Simulation summary

At the r2SCAN+D4 level, chromium(III) fluoride (R-3c, rhombohedral) (remark: in its own antiferromagnetic order) shows a total magnetic moment per formula unit of 0.00 μB. At the r²SCAN level, TaFeCoPt (Pmmm, orthorhombic) shows a total magnetic moment per formula unit of 1.93 μB. At the r2SCAN+U level, CaFe3F9 (P21/m, monoclinic) shows a total magnetic moment per formula unit of 0.00 μB. According to r²SCAN, Ba2RhNi (R3m, rhombohedral) has a total magnetic moment per formula unit of 0.63 μB. At the LDA level, WV3S4Te4 (P-6m2) (remark: another spin order may be lower) shows a total magnetic moment per formula unit of 1.09 μB. According to PBEsol, L12 TiCo3 (remark: doubtful) has a total magnetic moment per formula unit of 2.51 μB. At the PBEsol+SOC level, CeFeO3 (R-3c, rhombohedral) (remark: doubtful; another spin order may be lower) shows a total magnetic moment per formula unit of 1.89 μB. According to r²SCAN, ThCoAl2 (Cmcm, orthorhombic) has a total magnetic moment per formula unit of 0.00 μB. According to PBEsol, Ti2VPd12 (I4/m, tetragonal) (remark: another spin order may be lower) has a total magnetic moment per formula unit of 1.80 μB. At the r2SCAN+rVV10 level, Ca3PbF4 (P4/mmm, tetragonal) shows a total magnetic moment per formula unit of 0.00 μB. According to r2SCAN+rVV10, B3AsP2 (P3m1, trigonal) has a total magnetic moment per formula unit of 0.00 μB. At the r2SCAN+rVV10 level, thallium bismuth sulfide (C2/c, monoclinic) shows a total magnetic moment per formula unit of 0.00 μB. At the r2SCAN+rVV10 level, AgAsO4 (C2/c) shows a total magnetic moment per formula unit of 0.00 μB. At the r2SCAN+rVV10 level, TbMgRhIn3 (Pmma) (remark: 4f moments left out) shows a total magnetic moment per formula unit of 0.00 μB. At the r2SCAN+rVV10 level, K3Nb3Si2O13 (P-62m, hexagonal) shows a total magnetic moment per formula unit of 0.00 μB. According to r²SCAN, TiTa3 (Fm-3m, cubic) has a total magnetic moment per formula unit of 1.2 μB. At the r²SCAN level, Ac3AlN (Pm-3m, cubic) shows a total magnetic moment per formula unit of 0.00 μB. At the r2SCAN+U level, Ni3Fe3O8 (Cm) shows a total magnetic moment per formula unit of 20.00 μB. According to r²SCAN, Fe6PbGe (P4/mmm, tetragonal) has a total magnetic moment per formula unit of 16.11 μB. According to r²SCAN, Ta3Se4 (P63/m, hexagonal) has a total magnetic moment per formula unit of 0.00 μB. At the r2SCAN+rVV10 level, YCr2SiP (I4mm, tetragonal) (remark: not the ground state) shows a total magnetic moment per formula unit of 4.71 μB. According to r²SCAN, TiSi2O6 (I4/mmm, tetragonal) has a total magnetic moment per formula unit of 0.00 μB. At the PBEsol+U level, neptunium tetrabromide (I41/amd, tetragonal) (remark: another spin order may be lower) shows a total magnetic moment per formula unit of 3.00 μB. According to r2SCAN+rVV10, LiTlZnO3 (C2221, orthorhombic) has a total magnetic moment per formula unit of 0.00 μB. At the r²SCAN level, Fe3AlN4 (P-4m2) shows a total magnetic moment per formula unit of 0.00 μB. At the r2SCAN+rVV10 level, Sr2CuGa (R3m, rhombohedral) shows a total magnetic moment per formula unit of 0.25 μB. At the PBEsol+SOC level, PrCu2B2 (Fmmm, orthorhombic) (remark: another spin order may be lower) shows a total magnetic moment per formula unit of 1.69 μB. According to r²SCAN, Ti3TaN4 (R-3m, rhombohedral) has a total magnetic moment per formula unit of 0.00 μB. At the HSEsol level, Ag8GaAl7Te16 (I-4) shows a total magnetic moment per formula unit of 0.00 μB. According to r2SCAN+U+rVV10, CdMnGeO4 (P4122, tetragonal) has a total magnetic moment per formula unit of 0.00 μB. At the HSE06 level, RbKMg2F6 (Fm-3m, cubic) shows a total magnetic moment per formula unit of 0.00 μB. According to r²SCAN, ZnTi5Nb6O26 (P2/m, monoclinic) has a total magnetic moment per formula unit of 0.00 μB.